Calculated properties

With DFT-PBEsol, we obtain for TiCuB (space group Cmcm) a unit-cell volume of 127.7 Å³ and a number of formula units Z of 4.